Calculated properties

formula; space group; theory; remark; result
Ga3PtPdRhSc3; P-6; r2SCAN meta-GGA; -; "single-crystal elastic constant C11 205 GPa; single-crystal elastic constant C12 106 GPa; single-crystal elastic constant C13 110 GPa; single-crystal elastic constant C33 120 GPa; single-crystal elastic constant C44 54.2 GPa"
In2Au; P21/m; r2SCAN meta-GGA; elastically unstable; "single-crystal elastic constant C11 80.8 GPa; single-crystal elastic constant C12 46.7 GPa; single-crystal elastic constant C13 54.5 GPa; single-crystal elastic constant C22 66.2 GPa; single-crystal elastic constant C23 58.0 GPa; single-crystal elastic constant C33 104 GPa"